| compound | space group | case | theory | remark | result |
|---|---|---|---|---|---|
| Cr3Co | Pm-3n | -0.8% uniaxial strain along [001] | PBEsol+DMFT | - | largest lasting moment of a d shell in the paramagnet 0.351 μB; largest instantaneous moment of a d shell 1.990 μB; mass enhancement of the quasiparticles 1.468 |
| W3NbTa2 (010) surface | Cmmm | t_film = 6.8 Å | PBEsol+DMFT | - | largest lasting moment of a d shell in the paramagnet 0.110 μB; largest instantaneous moment of a d shell 1.736 μB; mass enhancement of the quasiparticles 1.020 |
| Fe2SrSe6 | P-31m | at 1 gigapascals | PBEsol+DMFT | doubtful: the cells may differ in a second way, such as a distortion that only some of them made, so their differences needn't come from the stated change | largest lasting moment of a d shell in the paramagnet 1.359 μB; largest instantaneous moment of a d shell 2.100 μB; mass enhancement of the quasiparticles 2.580 |
| PdMn2V3 | P4/mmm | - | PBEsol+DMFT | - | largest lasting moment of a d shell in the paramagnet 0.256 μB; largest instantaneous moment of a d shell 1.927 μB; mass enhancement of the quasiparticles 1.304 |
| CoFeSi | Pnma | at 7.5 gigapascals | PBEsol+DMFT | - | largest lasting moment of a d shell in the paramagnet 0.559 μB; largest instantaneous moment of a d shell 1.766 μB; mass enhancement of the quasiparticles 1.607 |
| NiMg2O4 | Imma | - | PBEsol+DMFT | - | largest lasting moment of a d shell in the paramagnet 0.000 μB; largest instantaneous moment of a d shell 1.178 μB |
| pyrite PdSe2 | - | biaxial ε_∥ = +0.75%, (001) plane | PBEsol+DMFT | - | largest lasting moment of a d shell in the paramagnet 0.074 μB; largest instantaneous moment of a d shell 0.894 μB; mass enhancement of the quasiparticles 1.088 |